Q: What does r²SCAN+U with independent particles and r²SCAN+U's gap give for NdCu3Fe4O12 [Im-3]?
A: The polarization-dependent absorption edge shift is 0.00 eV, the ε_∞ (IPA) is 10.77 and the optical absorption coefficient α at 589 nm is 24.96 per μm.